Formula; Space group; Method; Result
Bi(BF4)F2; P-42m; r2SCAN; "unit cell volume 127.6 Å³; number of formula units Z 1"
In2Ni2BiSb; P-4m2, #115; PBEsol; "cell volume (Z = 1) 123.3 Å³; volume per atom 20.54 Å³"
Cs4CuBr3; Cmmm, #65; r2SCAN; volume of the conventional unit cell (Z = 2) 789.6 Å³
ZrTi2Se6; P-31m, #162; rev-vdW-DF2; "unit cell volume 204.0 Å³; number of atoms in the cell 9"
Ba3Sc2Cu6Pb2O5; Pmm2; r2SCAN; "volume of the unit cell 315.4 Å³; number of atoms in the cell 18; volume per atom 17.52 Å³"
LiSn3; Pm-3m; r2SCAN+rVV10; "cell volume 96.80 Å³; number of formula units Z 1; volume per atom 24.20 Å³"
HfTe; P-6m2, #187; HISS; unit cell volume (Z = 1) 46.13 Å³
Hf3As2; C2/m, #12; r2SCAN; "unit cell volume 387.1 Å³; number of formula units Z 4"
Sr3Ni2O5; Immm, #71; vdW-DF2; "cell volume V (20 atoms) 297.8 Å³; volume per atom 14.89 Å³"
HfAu2; I4/mmm, #139; MACE-MPA-0 (a learned potential that was trained on PBE), at its own relaxed structure and not DFT's; "unit cell volume (6 atoms) 112.1 Å³; volume per atom 18.68 Å³"
K2NaLiAg4I8; P222; r2SCAN+rVV10; "volume of the unit cell 564.8 Å³; number of formula units Z 1; volume per atom 35.30 Å³"
ordered GaP0.4As0.2Sb0.4; I-4m2, #119; revTPSS; "conventional cell volume (20 atoms) 479.3 Å³; volume per atom 23.97 Å³"